Simulation summary

Sb2SiO5 (P2_1/c, no. 14) was studied in PBEsol, where its unit-cell volume equals 512.0 Å³ and its number of formula units Z equals 4.
Within PET-MAD-S 1.6 (machine-learned potential), MgGeN2 (R3m) is found to have a cell volume (hexagonal axes, Z = 3) of 143.3 Å³.
Within r²SCAN+U, Li2NiF4 (Cmmm, no. 65) is found to have a unit cell volume (14 atoms) of 141.8 Å³.
Within PBEsol, MoNiP (P-62m, no. 189) is found to have a cell volume V of 107.8 Å³ and a number of formula units Z of 3.
Within PET-OMAD-S+D3(BJ) (machine-learned potential), Sb2OS2 (C2/m, no. 12) is found to have a volume of the unit cell (Z = 4) of 394.9 Å³.
Within r²SCAN+rVV10, Zn3BeSe4 (I-42m, no. 121) is found to have a cell volume V of 335.2 Å³ and a number of atoms in the cell of 16.
Ga2PAs (Pmn21) was studied in CHGNet 0.3.0+D3(BJ) (machine-learned potential), where its cell volume V equals 169.9 Å³ and its number of atoms in the cell equals 8.
Within LAK, CrF3 (R-3c, no. 167) is found to have a cell volume V (hexagonal axes) of 280.6 Å³ and a number of formula units Z of 6.
Within PET-OMat-S (machine-learned potential), TaTiW2 (P4/mmm, no. 123) is found to have a cell volume V (4 atoms) of 66.37 Å³.
BaCaSi (Pnma, no. 62) was studied in r2SCAN, where its volume of the unit cell equals 397.0 Å³ and its number of atoms in the cell equals 12.
HfSc3N4 (Pm-3m) was studied in PBEsol, where its volume of the unit cell (8 atoms) equals 89.14 Å³.
Co5Ni4Al11 (R-3m) was studied in r2SCAN, where its cell volume (hexagonal axes, 60 atoms) equals 742.8 Å³ and its volume per atom equals 12.38 Å³.